DFT results

Crystal; Space group; Functional; Result
ordered Ga0.5Al0.5As0.5Sb0.5; No. 156; r2SCAN; cell volume (4 atoms) 104.5 Å³
La2RhPt3Pb4; No. 115; r2SCAN; "unit cell volume (Z = 1) 242.1 Å³; volume per atom 24.21 Å³"